Computed values

PaOBr3 [C2/m] / r2SCAN with spin–orbit coupling / Seebeck coefficient S (undoped, DOS scattering, 900 K): 889 uV/K
PdLaP [P6<sub>3</sub>/mmc, hexagonal] / HSE06 with spin–orbit coupling / Seebeck coefficient S (undoped, DOS scattering, 300 K): 29 uV/K / Seebeck coefficient S (undoped, DOS scattering, 600 K): 64 uV/K / Seebeck coefficient S (undoped, DOS scattering, 900 K): 76 uV/K
SnAgAsTe<sub>3</sub> [P2<sub>1</sub>/m, monoclinic] / HSE06 with spin–orbit coupling / Seebeck coefficient S (undoped, DOS scattering, 300 K): -257 uV/K / Seebeck coefficient S (undoped, DOS scattering, 600 K): -194 uV/K / Seebeck coefficient S (undoped, DOS scattering, 900 K): -162 uV/K